Calculated properties

[r²SCAN] Pd4GaBi (space group Pmna): imaginary dielectric function ε_2 (interband only) at 0.5 eV = 87, imaginary dielectric function ε_2 (interband only) at 0.75 eV = 72, imaginary dielectric function ε_2 (interband only) at 1 eV = 45, imaginary dielectric function ε_2 (interband only) at 1.25 eV = 30, imaginary dielectric function ε_2 (interband only) at 1.5 eV = 22, imaginary dielectric function ε_2 (interband only) at 2 eV = 18
[r2SCAN+rVV10] Gd2I5 (space group P21/m): T_Curie = 58 K, mean-field transition temperature T_MF = 324 K, T_CW = 316 K, total magnon bandwidth W_mag = 41 meV
[r²SCAN] orthorhombic Sr7Ge3N2 (space group Cmmm, #65): plasma energy ħω_p = 1.64 eV, RMS Fermi velocity = 3.51 ×10⁵ m/s, ρλ = 72.7 ×10⁻¹⁶ Ω m², min. plasma freq. = 0.54 eV, maximum plasma frequency = 2.23 eV, figure of merit ρλ along the optimal transport axis = 39.3 ×10⁻¹⁶ Ω m²
[HSE] monoclinic CdSiAsP (space group Cc, #9), point defect Nb_Si: ε(+1/0) − E_v = 0.48 eV, E_c − ε(+1/0) = 1.34 eV, ε(0/-1) − E_v = 1.32 eV, E_c − ε(0/-1) = 0.50 eV
[HSE] orthorhombic K3TaSe2S2 (space group Fmm2, #42): theoretical E_g^dir = 3.14 eV, theoretical E_g^SOC = 3.10 eV, theoretical lowest direct bandgap including spin-orbit interaction = 3.10 eV
[r²SCAN] trigonal ScPt2ZnGa2 (space group P-3m1, #164): spectral width of the hyperbolic regime = 0.00 eV, average interband dielectric loss factor ε″ over the 800–2500 nm band = 31
[r²SCAN] orthorhombic Zr3N2 (space group Immm, #71): Zr 4d PDOS per atom integrated over occupied states = 2.7, Zr 4d-band center vs. E_F (occupied states) = -2.83 eV, N 2p PDOS per atom integrated over occupied states = 4.1, N 2p-band center vs. E_F (occupied states) = -5.11 eV
[GGA-PBEsol] La2AlInO6 (space group R-3): formation enthalpy = -2.94 eV atom⁻¹
[GGA-PBEsol] tetragonal MgCu2TiSe4 (space group I-4, #82) (remark: doubtful): electron band mass = 1.17 m_0
[r²SCAN] monoclinic CuP2O6 (copper metaphosphate) (space group C2/c, #15): highest phonon frequency ω_max = 1362 cm-1, highest LO phonon frequency at Γ = 1350 cm-1, mean vibrational frequency = 520 cm-1, first-moment Debye temperature = 997 K, widest phononic band gap = 113 cm-1, ZPE = 96.7 meV atom⁻¹
[r²SCAN] rhombohedral BaMgAg4Zn2 (space group R-3m, #166): spectral width of the hyperbolic regime = 0.00 eV, average interband dielectric loss factor ε″ over the 800–2500 nm band = 42
[HSE] Zr3TiO8 (space group I-42m), (001) surface, ending in 2 O over ZrTi, from the bulk band edges: E_vac − E_CBM = 3.54 eV